Simulation summary

Task: estimate the r²SCAN+rVV10 result for C14H15Cl2NS (No. 2).
Answer: calculated direct band gap 3.66 eV

Task: estimate the r²SCAN + spin-orbit coupling result for Al3FeRu2 (No. 123).
Answer: anisotropy constant K -1.09 MJ/m³ and magneto-crystalline anisotropy energy E_MCA -0.54 meV per magnetic atom